KMgBO3 in P213, at 300 K
functional: r²SCAN
cubic forces at classical thermal displacements percent of harmonic: 14
four phonon percent of heat carrying phonons scattering: 12
tunnelling percent of conductivity: 16

CuMgP4O12 in C2/c, T/K = 300
functional: r²SCAN
cubic forces at classical thermal displacements percent of harmonic: 13

Hf2Ge in I4/mcm, at 600 K
functional: r²SCAN
cubic forces at classical thermal displacements percent of harmonic: 16
four phonon percent of heat carrying phonons scattering: 10
tunnelling percent of conductivity: 1

AlSiTe3 in P-31m, T/K = 600
functional: r2SCAN+rVV10
cubic forces at classical thermal displacements percent of harmonic: 24
four phonon percent of heat carrying phonons scattering: 13
tunnelling percent of conductivity: 8

Mg2Sn3O8 in C2/m, T/K = 300
functional: r²SCAN
cubic forces at classical thermal displacements percent of harmonic: 15
four phonon percent of heat carrying phonons scattering: 4
tunnelling percent of conductivity: 3

CdGaSbS in R3m, T/K = 600
functional: r2SCAN+rVV10
cubic forces at classical thermal displacements percent of harmonic: 27
four phonon percent of heat carrying phonons scattering: 30
tunnelling percent of conductivity: 1

BaNb7O9 in P4/mmm, T/K = 600
functional: r²SCAN
cubic forces at classical thermal displacements percent of harmonic: 20
four phonon percent of heat carrying phonons scattering: 16
tunnelling percent of conductivity: 6

SrInAsO in P6_3mc, T/K = 600
functional: r²SCAN
cubic forces at classical thermal displacements percent of harmonic: 29
four phonon percent of heat carrying phonons scattering: 18
tunnelling percent of conductivity: 4

tolovkite (IrSbS) in P213, at 600 K
functional: r²SCAN
cubic forces at classical thermal displacements percent of harmonic: 16
four phonon percent of heat carrying phonons scattering: 6
tunnelling percent of conductivity: 1

Mn2CrVSe6 in R3, at 300 K
functional: r²SCAN
cubic forces at classical thermal displacements percent of harmonic: 20
four phonon percent of heat carrying phonons scattering: 5
tunnelling percent of conductivity: 3

Hf3TiO8 in P-1, at 300 K
functional: r²SCAN
cubic forces at classical thermal displacements percent of harmonic: 12
four phonon percent of heat carrying phonons scattering: 9
tunnelling percent of conductivity: 14

La2YAgS5 in Cmc2_1, T/K = 300
functional: r²SCAN
cubic forces at classical thermal displacements percent of harmonic: 18
four phonon percent of heat carrying phonons scattering: 17
tunnelling percent of conductivity: 34

IrF4 in Fdd2, T/K = 600
functional: r²SCAN
cubic forces at classical thermal displacements percent of harmonic: 24
four phonon percent of heat carrying phonons scattering: 24
tunnelling percent of conductivity: 14

La3SbO3 in C2/m, at 300 K
functional: r²SCAN
cubic forces at classical thermal displacements percent of harmonic: 16
four phonon percent of heat carrying phonons scattering: 7
tunnelling percent of conductivity: 9

AgGaTe2 in R3m, T/K = 300
functional: r2SCAN+rVV10
cubic forces at classical thermal displacements percent of harmonic: 25
four phonon percent of heat carrying phonons scattering: 33
tunnelling percent of conductivity: 4

double perovskite Sr2CaTeO6, T/K = 300
functional: r²SCAN
cubic forces at classical thermal displacements percent of harmonic: 14
four phonon percent of heat carrying phonons scattering: 12
tunnelling percent of conductivity: 11

CoPt2O6 in P-31m, T/K = 600
functional: r2SCAN+U
cubic forces at classical thermal displacements percent of harmonic: 18
four phonon percent of heat carrying phonons scattering: 11
tunnelling percent of conductivity: 3

Cu2B2SeS3 in C2, T/K = 300
functional: r²SCAN
cubic forces at classical thermal displacements percent of harmonic: 16
four phonon percent of heat carrying phonons scattering: 6
tunnelling percent of conductivity: 2

Cu2ZnO4 in Fd-3m, T/K = 300
functional: r²SCAN
cubic forces at classical thermal displacements percent of harmonic: 18
four phonon percent of heat carrying phonons scattering: 5
tunnelling percent of conductivity: 1

Sr3AcMn2O8 in Amm2, T/K = 300
functional: r2SCAN+U
cubic forces at classical thermal displacements percent of harmonic: 14
four phonon percent of heat carrying phonons scattering: 6
tunnelling percent of conductivity: 10

SrScIrO6 in P312, at 600 K
functional: r²SCAN
cubic forces at classical thermal displacements percent of harmonic: 23
four phonon percent of heat carrying phonons scattering: 12
tunnelling percent of conductivity: 18

double perovskite Sr2HoRuO6, T/K = 300
functional: r²SCAN
cubic forces at classical thermal displacements percent of harmonic: 15
four phonon percent of heat carrying phonons scattering: 9
tunnelling percent of conductivity: 12

Rb3FeS3 in Cmce, T/K = 300
functional: r2SCAN+rVV10
cubic forces at classical thermal displacements percent of harmonic: 24
four phonon percent of heat carrying phonons scattering: 16
tunnelling percent of conductivity: 29

Zn2(BO3)(OH) in P2_1, T/K = 300
functional: r²SCAN
cubic forces at classical thermal displacements percent of harmonic: 17